{"formula": "Ni4CdSb", "sg": "C2/m", "xc": "SOGGA", "volume [Å^3/atom]": 13.1}
{"formula": "In2GaAs2Sb", "sg": "Pm", "case": "Hf substituting for In (site 1 of 4), 25% Hf", "xc": "HSE06", "calculated largest energy gap near the Fermi level [eV]": 0.517, "calculated energy separation between the highest filled and lowest empty states [eV]": 0.000}
{"formula": "C6H10EuN3O11P2", "sg": "C2/c", "xc": "r²SCAN+rVV10 shifted to the HSE06 gap", "direct-transition absorption onset at α = 1 × 10⁴ cm⁻¹ [eV]": 2.99, "calculated absorption onset relative to the band gap [eV]": 0.00, "direct-transition absorption onset at α = 10 × 10⁴ cm⁻¹ [eV]": 3.01, "optical absorption coefficient for vertical transitions at a wavelength of 589 nm [per μm]": 0.00, "η_max of an ideal 0.5 μm thick solar cell (direct transitions only) [%]": 3.7}
{"formula": "LaRu2Si2", "sg": "I4/mmm", "xc": "r²SCAN", "shear modulus μ [GPa]": 79, "Young's modulus E [GPa]": 197}
{"formula": "BeGeAs2(102) surface", "sg": "I-42d", "xc": "r²SCAN+rVV10", "surface energy σ [J m⁻²]": 1.12}
{"formula": "CrBO3", "sg": "R-3c", "case": "temperature: 300", "xc": "Boltzmann equation in PET-OMat, on a structure that the potential relaxed and DFT didn't", "remark": "without scattering by spins", "mean phonon thermal conductivity κ_ph at 300 K from the Peierls-Boltzmann equation with a learned interatomic potential [W m-1 K-1]": 49.15, "lattice contribution to the thermal conductivity at 300 K, maximum over all directions (Boltzmann transport, machine-learnt potential) [W m-1 K-1]": 49.40, "MLIP-BTE phonon thermal conductivity at 300 K, minimised over all directions [W m-1 K-1]": 48.67, "κ_L,max/κ_L,min at 300 K (MLIP, BTE)": 1.01, "orientation-averaged phonon thermal conductivity at 300 K excluding phonon-isotope scattering (BTE with MLIP force constants) [W m-1 K-1]": 50.22, "κ_lat (a axis, 300 K, MLIP-BTE) [W m-1 K-1]": 49.40}
{"formula": "Fe5Ge", "sg": "P-3m1", "xc": "r²SCAN", "volume [Å^3/atom]": 12.0}
{"formula": "V3SiC", "sg": "Cmcm", "case": "neutral C vacancy, μ_C at the C-rich limit", "xc": "r²SCAN", "unrelaxed E_form [eV]": 2.04, "total magnetic moment change ΔM [μ_B]": 0.0}